DFT results

Crystal	Space group	Method	Long-wavelength birefringence in the independent-particle approximation	Static refractive index in the independent-particle approximation	lab value
GeS	#12	r²SCAN+rVV10 with independent particles and HSE06's gap, at long wavelengths	0.221	2.74	GeS (Pnma): refractive index 3.267 (at 589 nm)
MoO$_{2}$Br$_{2}$	#9	r²SCAN+rVV10 with independent particles and HSE06's gap, at long wavelengths	0.607	2.49	-
In$_{2}$Nb$_{3}$Br$_{9}$	#12	r²SCAN+rVV10 with independent particles and HSE06's gap, at long wavelengths	0.023	2.75	-
Ca$_{3}$MgTiN$_{4}$	#2	r²SCAN with independent particles and HSE06's gap, at long wavelengths	0.068	2.35	-
α-Ca$_{3}$Al$_{2}$N$_{4}$	-	r²SCAN with independent particles and HSE06's gap, at long wavelengths	0.040	2.20	-
thallous chloroplatinate	Fm-3m	r²SCAN+rVV10 with independent particles and r²SCAN+rVV10's gap, at long wavelengths	0.000	2.28	-
NaCa4Ta3S12	I-42d	r²SCAN with independent particles and HSE06's gap, at long wavelengths	0.058	2.22	-
GeS2	Pmc21	r²SCAN+rVV10 with independent particles and HSE06's gap, at long wavelengths	0.068	2.38	GeS2 (amorphous): refractive index 2.2 (at 589 nm)